Computed values

- Zn$_{4}$Au$_{3}$MgLa$_{2}$ (P-4m2): DFT-r2SCAN bare Drude plasma energy 5.09 eV, lowest principal unscreened plasma frequency 4.05 eV, lowest plasmon energy 11.44 eV, −ε$_{1}$/ε$_{2}$ at 633 nm 0.63, solar absorptance at zero transmittance 33 %, daylight transmittance of a 10 nm film 34 %